Computed values

| Crystal | Space group | System | Functional | Remark | Result |
|---|---|---|---|---|---|
| cubic Ca2Sn | Fm-3m | -1% uniaxial strain along [001] | BLYP+D3 | - | cell volume per atom 34.3 Å³/atom |
| ordered SrMn2Si1.5Ge0.5 | No. 38 | - | optB86b-vdW | - | electronic DOS in a window of about ±0.2 eV centered on the Fermi energy 0.588 states/eV per atom; spin polarisation of the electronic states near the Fermi level -29.53 %; maximum local spin moment 2.001 μ_B |
| SrGaF5 | No. 19 | - | r2SCAN meta-GGA | - | mean atoms-in-molecules (AIM) basin volume for Sr 16.8 Å3; mean atoms-in-molecules (AIM) basin volume for Ga 6.4 Å3; mean atoms-in-molecules (AIM) basin volume for F 13.7 Å3 |
| Ba2CoNbO6 | No. 139 | - | HSE06 hybrid DFT | - | theoretical smallest direct band-gap energy Eg,dir 2.62 eV |
| Sr6TiO8 | No. 225 | Li_Sr defect, at the chemical potential limit most favorable to the defect | r2SCAN with HSE06 band edges | - | E_f(q = +1, EF = E_VBM) 0.53 eV; E_f(q = 0, EF = E_VBM) 1.29 eV; E_f(q = -1, EF = E_VBM) 2.39 eV |
| AgCuGa2Te2Se2 | No. 5 | Mg_Cu defect, at the chemical potential limit most favorable to the defect | r2SCAN+rVV10 with HSE06 band edges | - | defect formation energy E^f for a mid-gap Fermi level 0.52 eV |
| Ba2ZnFe2F14 | Pc | - | r2SCAN+U | - | principal component of the electric field gradient at the zinc site 1.76 ×10²¹ V/m²; zinc electric field gradient (EFG) asymmetry parameter 0.96; absolute value of the nuclear quadrupole coupling constant of zinc 5.20 MHz; maximum zinc nuclear quadrupole resonance (NQR) frequency 1.38 MHz |
| Ba2ZnO2I2 | C2/m | - | HSEsol | - | net magnetic moment μ 0.00 μ_B/atom |
| Cu3SbSe4 | No. 215 | - | r2SCAN meta-GGA | - | 1D u_rms(Cu) at 298 K 0.131 angstrom; 1D u_rms(Sb) at 298 K 0.103 angstrom; 1D u_rms(Se) at 298 K 0.109 angstrom |
| GaPbSb | I4mm | - | r2SCAN, intrinsic part, bands filled at 300 K | - | SHC for spin along the spin-current direction (r2SCAN) 204 ħ/e S/cm; spin Hall conductivity σSH from the r2SCAN meta-GGA 1 ħ/e S/cm |
| Fr5AgO2Se | No. 123 | - | r2SCAN+rVV10 | - | conduction-band density-of-states effective mass 0.43 m₀; effective density of states in the conduction band at room temperature 7.2e+18 cm^-3; ΔE to next CB 1.42 eV; mh 1.7 m₀; hole DOS effective mass 7.9 m₀; effective density of states in the valence band at room temperature 5.5e+20 cm^-3 |
| VO | F-43m | - | r2SCAN meta-GGA | not the ground state; doubtful | relative energy E_rel (reference: R-3m structure) -123.5 meV per atom |
| ZnTi3O7 | No. 9 | - | HSE06 hybrid DFT | - | theoretical smallest direct band-gap energy Eg,dir 4.17 eV; crystal density 4.75 g/cm^3; formation energy ΔEcp relative to the most competing phases 99 meV per atom |
| Co2PdPtNi5 | P-1 | P-1 order with 100% unlike pairs | PET-OMat-S (machine-learned potential) | - | G_VRH 86.17 GPa; E_VRH 223.3 GPa; maximum phonon frequency at Γ (simulation cell) 268.1 cm-1; energy per atom referenced to the Cm atomic arrangement -0.494 meV per atom; νH 0.296; longitudinal wave velocity of the polycrystalline aggregate 5.192 km s⁻¹ |
| MgTl2HfTe4 | No. 132 | - | r2SCAN meta-GGA | - | cell volume per atom 32.9 Å³/atom |
| Ca5Sn3F | No. 140 | - | r2SCAN meta-GGA | - | N_3d(EF) of Ca in states/(eV·Ca atom) 0.38; N_5s(EF) of Sn in states/(eV·Sn atom) 0.003; N_5p(EF) of Sn in states/(eV·Sn atom) 1.04; N_2p(EF) of F in states/(eV·F atom) 0.010 |
| InGa3As4 | P-43m | Si on Ga's site, in the growth that favours it most | r2SCAN+rVV10 with HSE06 band edges | further charges may be stable | E_f(q = +1, EF = E_VBM) -0.27 eV; E_f(q = 0, EF = E_VBM) 0.73 eV |
| ZrCo4Al | No. 216 | - | r2SCAN+SOC | - | local orbital moment on Zr for spin quantisation along the a axis -0.013 μ_B; local orbital moment on Co for spin quantisation along the a axis 0.073 μ_B |
| 1T-NiTe2 | - | - | r2SCAN meta-GGA | - | ab-plane electron-phonon resistivity at room temperature 25.03 μΩ cm; phonon resistivity ρph parallel to c at room temperature 26.88 μΩ cm; λ 0.477; electron mean free path (EMFP) at room temperature 6.387 nm |
| Y3Ru2Ga3 | No. 63 | - | r2SCAN meta-GGA | - | ħω_p (intraband, unscreened) 2.26 eV; lowest unscreened intraband plasma energy over electric-field directions 2.05 eV; position of the lowest plasmon resonance 14.59 eV; plasmonic quality factor −ε1/ε2 at 633 nm 0.09; total solar absorptance of an opaque surface 45 %; daylight transmittance of a 10 nm film 26 % |
| Nb2TiC3 | C2/m | neutral Ti-on-Nb antisite (site 2 of 3), 36-atom cell, from the pure elements | optB88-vdW | doubtful: it includes the strain energy of another functional's geometry | ΔEf -0.81 eV |
| CsKIrF6 | No. 149 | - | HSE06 hybrid DFT | - | theoretical Eg 2.19 eV |
| Pd2Pt6Ga | No. 136 | - | r2SCAN meta-GGA | - | Drude plasma frequency 4.64 eV; root mean square (RMS) electron velocity on the Fermi surface 3.51 ×10⁵ m/s; bulk resistivity × electron mean free path 9.34 ×10⁻¹⁶ Ω m²; minimum plasma frequency 4.54 eV; maximum plasma frequency 4.69 eV; ρλ along the most favorable axis 8.97 ×10⁻¹⁶ Ω m² |
| Co4PdPt5 | P4/mmm | - | r2SCAN meta-GGA | - | incompressibility 230 GPa |